With r2SCAN, we obtain for Cr2NbN3 (space group No. 187) a ρ of 6.95 g/cm3, an energy relative to competing phases of 15 meV/atom and a cohesive energy of the solid of 5.63 eV/atom.
With r2SCAN+D4, we obtain for monochlorosilane (SiH3Cl) (space group No. 36) a ρ of 1.38 g/cm3 and an energy relative to competing phases of -7 meV/atom.